* rhombohedral As2Cu3Fr3 [R-3m, #166]: r²SCAN+rVV10 unit cell volume (hexagonal axes, Z = 3) 743.3 Å³, volume per atom 30.97 Å³
* CaSnO3 [R3m]: DFT (LDA) unit cell volume (hexagonal axes) 193.4 Å³, number of formula units Z 3
* monoclinic tantalum diarsenide [C2/m, #12]: SOGGA unit cell volume (12 atoms) 209.7 Å³
* BaSrZr2O6 [Pmm2]: PET-MAD-S 1.6+D3(BJ) (machine-learned potential) (remark: doubtful: the cell's symmetry or starting geometry may have kept it from a lower structure) unit cell volume 144.2 Å³, number of formula units Z 1, volume per atom 14.42 Å³
* cation-ordered orthorhombic zinc titanium nitride: r²SCAN+rVV10 unit cell volume 189.9 Å³, number of formula units Z 4
* tetragonal AsTeY [P4/nmm, #129]: DFT (r2SCAN) unit cell volume (Z = 2) 151.5 Å³
* NbNiCuAl [I-4m2]: DFT (PBEsol) unit cell volume 106.9 Å³, number of atoms in the cell 8, volume per atom 13.37 Å³
* monoclinic BN3ScY [C2/m, #12]: DFT (r2SCAN) unit cell volume (24 atoms) 263.1 Å³, volume per atom 10.96 Å³
* hexagonal HLuTe [P-6m2, #187]: DFT (PBEsol) unit cell volume 52.64 Å³, number of atoms in the cell 3
* tetragonal PZT 50/50 [P4mm, #99]: MACE-MPA-0 (machine-learned potential) unit cell volume (10 atoms) 143.1 Å³
* Co4CdIn3 [P4/mmm]: DFT (PBEsol) unit cell volume (8 atoms) 115.3 Å³
* tetragonal BrK2N3 [P4/mbm, #127]: DFT (PBEsol) unit cell volume 252.3 Å³, number of atoms in the cell 12, volume per atom 21.03 Å³
* Y6AsBi3Sb2 [C2]: PET-OMAD-S (machine-learned potential) unit cell volume 686.0 Å³, number of atoms in the cell 24, volume per atom 28.58 Å³
* monoclinic Cl6KPdZn [C2, #5]: r²SCAN+rVV10 unit cell volume 467.6 Å³, number of atoms in the cell 18
* tetragonal BaCaMo2O8 [I-4, #82]: DFT (PBEsol) unit cell volume (24 atoms) 350.2 Å³
* hexagonal CuIn2IrMg4 [P-6m2, #187]: DFT (PBEsol) unit cell volume 152.9 Å³, number of atoms in the cell 8, volume per atom 19.11 Å³
* Sr2CuWO6 [Fm-3m]: DFT (PBEsol) unit cell volume (Z = 4) 491.9 Å³
* PbOS [P4/nmm]: LDA+U unit cell volume 99.70 Å³, number of formula units Z 2, volume per atom 16.62 Å³
* monoclinic As4Ca2In2Sr [C2/m, #12]: DFT (PBEsol) unit cell volume 510.8 Å³, number of formula units Z 2
* orthorhombic AlEuH5 [Immm, #71]: DFT (r2SCAN) unit cell volume (Z = 2) 139.3 Å³
* monoclinic CNNbTa [Pm, #6]: DFT (PBEsol) unit cell volume 87.64 Å³, number of atoms in the cell 8
* triclinic F37K35 [P-1, #2]: r²SCAN+rVV10 unit cell volume 1323 Å³, number of formula units Z 1
* trigonal HfV8W3 [P3m1, #156]: PET-OMat-S (machine-learned potential) unit cell volume 177.2 Å³, number of atoms in the cell 12, volume per atom 14.77 Å³
* rhombohedral BiLuS3 [R3c, #161]: r²SCAN+D4 unit cell volume (hexagonal axes, 30 atoms) 758.1 Å³
* ε-Al8Fe5: DFT (r2SCAN) unit cell volume 683.8 Å³, number of atoms in the cell 52
* cubic Lu2S4Sr [Fd-3m, #227]: MACE-MPA-0 (machine-learned potential) unit cell volume (56 atoms) 1526 Å³, volume per atom 27.26 Å³
* orthorhombic AsOSiU [Pmmn, #59]: DFT (r2SCAN) unit cell volume (Z = 2) 146.4 Å³
* FePt2Ni [Cmmm]: DFT (PBEsol) unit cell volume (8 atoms) 104.5 Å³, volume per atom 13.07 Å³
* tetragonal PbS2Zn [P4/mmm, #123]: DFT (r2SCAN) unit cell volume (Z = 1) 87.29 Å³
* Si3GeO8 [C2]: MACE-MPA-0+D3(BJ) (machine-learned potential) unit cell volume 342.0 Å³, number of formula units Z 2
* cubic gallium niobate [F-43m, #216]: DFT (PBEsol) unit cell volume (24 atoms) 599.9 Å³, volume per atom 25.00 Å³
* monoclinic Ba2MgSrTe4 [P2/m, #10]: PET-OMat-S (machine-learned potential) unit cell volume (Z = 1) 305.9 Å³